amorphous Ge50Se25Te25 by r2SCAN+rVV10 (remark: a learned potential made the glass; this method failed its lab check; its conductivities tend to be low) → Allen-Feldman thermal conductivity at room temperature 0.181 W m-1 K-1, α(300 K) 0.128 mm²/s
monoclinic rubidium metaphosphate (RbPO3) (P21/c) by r2SCAN shifted to the HSE06 gap → long-wavelength refractive index 1.54, high-frequency dielectric constant 2.37, refractive index at 589 nm 1.55, optical anisotropy Δn in the long-wavelength limit 0.021, birefringence at 589 nm 0.021, Abbe number 82
Ti2MoZn (Fm-3m) by r2SCAN meta-GGA → real part of the dielectric constant at a wavelength of 633 nm -7.7, optical dielectric constant (imaginary part, 633 nm) 22
trigonal ZnBiF6 (0001) surface (P-31c), half a plane of Zn termination above 3 F by r2SCAN meta-GGA → average surface stress (fxx + fyy)/2 (positive in tension) 0.8 N/m
orthorhombic TaCuSe3 (Pnma) by r2SCAN meta-GGA → shear modulus G 24.6 GPa, Young's modulus 62.3 GPa, negative ratio of transverse to axial strain 0.27, mass per unit volume 7.12 g/cm3, hydrostatic bulk modulus 42.7 GPa, universal elastic anisotropy index 0.82
triclinic Zr3HfO8 (P1) by r2SCAN meta-GGA → hole Fröhlich coupling constant 3.3, Frohlich parameter (electron) 3.5
rhombohedral Ac3CeRb4O8 (R-3m) by r2SCAN+U → electron effective mass 0.49 m_0
trigonal InYPbCl6 (P-31c) by r2SCAN+rVV10 shifted to the HSE06 gap → ordinary-ray index of refraction at a wavelength of 589 nm 1.98, nc(589 nm) 1.93
tetragonal Cd2InTlF4Cl2 (I4mm), 1 GPa by HSE06 hybrid DFT → calculated energy band gap 2.46 eV
hexagonal MoTa2B6 (P6/mmm) by r2SCAN meta-GGA → worst-axis ρ0λ 9.82 ×10⁻¹⁶ Ω m²
hexagonal Co4TbB (P6/mmm) by r2SCAN meta-GGA → width of the energy range where the principal components of Re ε differ in sign 0.00 eV, average interband contribution to Im(ε) in the 800–2500 nm range 48
orthorhombic RuLu3O7 (Amm2), evaluated at temperature T = 300 K by r2SCAN meta-GGA → median phonon MFP for thermal transport 31 nm, median heat-carrier speed 2.7 km s⁻¹, median lifetime of heat-carrying phonons 11 ps
hexagonal Hg5Ba3 (P63/mcm) by r2SCAN meta-GGA → ratio of the second-largest to the largest principal plasma energy 0.68, flat-surface absorptance averaged over the solar spectrum 36 %, visible light transmission (VLT) at 10 nm film thickness 48 %, plasmonic quality factor −ε1/ε2 at 555 nm 0.99, optical reflectance for 555 nm light 60 %, reflectance contrast between polarisations at 555 nm 15 points
orthorhombic Ni6MoW (Pmm2) by r2SCAN meta-GGA → worst-axis ρ0λ 24.8 ×10⁻¹⁶ Ω m²
Ca2RhSnGe (C2/m) by r2SCAN meta-GGA → real part of the dielectric constant at a wavelength of 633 nm 1.6, optical dielectric constant (imaginary part, 633 nm) 12
monoclinic Ga4Au5Cu (C2/m) by r2SCAN meta-GGA → density of states at the Fermi level 0.31 per eV per atom